DFT results

According to PET-OMat-S (machine-learned potential), Ag2Ba2Te2Se (C2/m) has a unit cell volume (14 atoms) of 495.9 Å³ and a volume per atom of 35.42 Å³.